Sr₂YMoO₆ in P2₁/c, No. 14 by r²SCAN+U → log-log slope of magnetic moment versus volume 0.58, hydrostatic bulk modulus 145 GPa
Co₃Mn₃V₂O₁₆ in P1, No. 1 by r²SCAN+U → log-log slope of magnetic moment versus volume 1.55, hydrostatic bulk modulus 136 GPa
La₆AlGe₂ in Immm, No. 71 by DFT (r2SCAN) → log-log slope of magnetic moment versus volume 1.48, hydrostatic bulk modulus 41.3 GPa
GdPd₂Ge in Pnma, No. 62 by DFT (r2SCAN) → log-log slope of magnetic moment versus volume 0.01, hydrostatic bulk modulus 122 GPa